{"compound": "Ag₄SrSb₂", "space_group": "R-3m", "method": "r2SCAN+rVV10", "formation energy per atom [eV per atom]": -0.36}
{"compound": "AlCu", "space_group": "P-6m2", "method": "DFT-r2SCAN", "formation energy per atom [eV per atom]": -0.14, "experiment": "AlCu (C2/m): formation enthalpy -9.5 kcal/mol, or -0.206 eV/atom (298 K)"}